First-principles data

Crystal & Symmetry & Theory & Vibrational entropy at 50 K [J/(mol K)] & Vibrational entropy at 100 K [J/(mol K)] & Vibrational entropy at 200 K [J/(mol K)] & Vibrational entropy at 298 K [J/(mol K)] & Vibrational entropy at 600 K [J/(mol K)] & Vibrational entropy at 1000 K [J/(mol K)] & observed \\
\hline
Hf2FePtBi2 & I-42d, no. 122 & DFT (r2SCAN) & 28.8 & 87.0 & 173.4 & 229.8 & 331.8 & 408.0 & - \\
InAlSeS2 & Cmc2_1, no. 36 & r2SCAN+rVV10 & 18.0 & 51.5 & 110.0 & 152.0 & 234.5 & 297.0 & - \\
CoB4O7 & Cmcm & r2SCAN+U & 2 & 14 & 56 & 106 & 242 & 376 & - \\
Ba2Mg2As2O & C2/m, no. 12 & DFT (r2SCAN) & 32.2 & 88.9 & 178.5 & 240.1 & 356.3 & 443.8 & - \\
Ba2GaSbS5 & Pnma & r2SCAN+rVV10 & 43.2 & 118.8 & 235.8 & 315.9 & 467.1 & 580.5 & - \\
Be2(BO3)(OH)·H2O & P1, no. 1 & r2SCAN+rVV10 & 4 & 19 & 58 & 99 & 210 & 320 & - \\
AgInSnSe4 & Imma, no. 74 & r2SCAN+rVV10 & 45.5 & 116.2 & 218.4 & 284.2 & 403.9 & 492.8 & - \\
ZrMnSi & Pnma, no. 62 & DFT (r2SCAN) & 3.0 & 17.7 & 50.4 & 75.6 & 124.8 & 162.3 & - \\
Zr5Sn3B & P63/mcm & DFT (r2SCAN) & 25.2 & 93.6 & 209.7 & 288.9 & 438.3 & 551.7 & - \\
KBS2O8 & P4/ncc, no. 130 & DFT (r2SCAN) & 18 & 58 & 131 & 193 & 343 & 479 & - \\
CsPuTeO6 & Imma & DFT (r2SCAN) & 36.0 & 81.9 & 164.7 & 230.4 & 368.1 & 477.9 & - \\
CuWO3F2 & P21/m & DFT (r2SCAN) & 13.3 & 42.7 & 102.9 & 152.6 & 256.9 & 341.6 & - \\
FeRhF6 & R-3, no. 148 & r2SCAN+U & 8.8 & 40.0 & 110.4 & 169.6 & 293.6 & 392.0 & - \\
BSF & P21/m & r2SCAN+rVV10 & 5.7 & 16.2 & 37.5 & 56.1 & 97.8 & 132.9 & - \\
InAlS2 & C2/m, no. 12 & r2SCAN+rVV10 & 18.4 & 46.0 & 90.8 & 124.0 & 188.8 & 238.4 & - \\
grossular garnet Ca3Al2Si3O12 & - & DFT (r2SCAN) & 4 & 36 & 144 & 256 & 530 & 766 & standard entropy = 260.12 J/(mol K) (grossular, 298 K, calorimetry) \\